Calculated properties

We ran r2SCAN on 189Os Mössbauer spectroscopy of perovskite SrOsO$_3$ (Pnma) and found that its Os Mössbauer isomer shift with respect to the ¹⁸⁹Ir source is 1.27 mm/s.